{"compound": "HfZr4N4", "space_group": "I4/m", "method": "GGA-PBEsol", "bulk modulus [GPa]": 228}
{"compound": "monoclinic MnSbZn", "space_group": "P21/m", "method": "r²SCAN", "bulk modulus [GPa]": 58}
{"compound": "rhombohedral In2ScTe4", "space_group": "R-3m", "method": "r²SCAN+rVV10", "bulk modulus [GPa]": 31}
{"compound": "tetragonal Bi2SSc2Sr2", "space_group": "I4/mmm", "method": "r²SCAN+rVV10", "bulk modulus [GPa]": 50}